- orthorhombic Ti₉Se₂(010)/L12 Ni₃Si(100) junction: r2SCAN+rVV10 work of separation W_sep 4.00 J m⁻², shortest distance across the interface 2.34 angstrom, Φ(Ti₉Se₂) − Φ(Ni₃Si) -1.01 eV
- ferroelectric orthorhombic HfO₂(100)/orthorhombic Sr₂Ge(100) junction: r2SCAN+rVV10 work of separation W_sep 0.954 J m⁻², shortest distance across the interface 2.47 angstrom, interface dipole 1.24 eV
- cubic CsH(111)/cubic CaF₂(111) junction: r2SCAN+rVV10 work of separation W_sep 0.110 J m⁻², shortest distance across the interface 3.24 angstrom, interface dipole 0.0999 eV
- tetragonal TiAl(110)/monoclinic SrNb₂O₆(011) junction: r2SCAN+rVV10 (remark: this method failed a lab check: work of separation) work of separation W_sep 0.838 J m⁻²
- Fm-3m Au(111) on R-3c Cr2O3(0001): r2SCAN+rVV10 (remark: this method failed a lab check: work of separation) work of separation W_sep 1.20 J m⁻²
- L12 TmIn₃(110)/cubic Cu₃Au(110) junction: r2SCAN+rVV10 work of separation W_sep 2.50 J m⁻², shortest distance across the interface 2.59 angstrom, Φ(TmIn₃) − Φ(Cu₃Au) -1.16 eV
- cubic ZnS(110)/orthorhombic Si₂N₂O(110) junction: r2SCAN+rVV10 work of separation W_sep 0.764 J m⁻², shortest distance across the interface 1.95 angstrom, interface dipole -0.782 eV
- rhombohedral Bi₂Se₃(0001)/trigonal HfSe₂(0001) junction: r2SCAN+rVV10 work of separation W_sep 0.23 J m⁻², shortest distance across the interface 3.51 angstrom, interface dipole 0.01 eV
- cubic Ca(111)/rhombohedral RbErS₂(0001) junction: r2SCAN+rVV10 (remark: this method failed a lab check: work of separation) work of separation W_sep 0.126 J m⁻²
- Fm-3m NaI(100) on Cmce P(010): r2SCAN+rVV10 work of separation W_sep 0.255 J m⁻², shortest distance across the interface 3.62 angstrom, interface dipole -0.0875 eV
- orthorhombic NiGe(011)/hexagonal CdS(10-10) junction: r2SCAN+rVV10 (remark: this method failed a lab check: work of separation) work of separation W_sep 0.817 J m⁻²
- monoclinic MoO₂(10-1)/tetragonal AlGaAs₂(100) [zincblende (110)] junction: r2SCAN+rVV10 (remark: this method failed a lab check: work of separation) work of separation W_sep 1.03 J m⁻²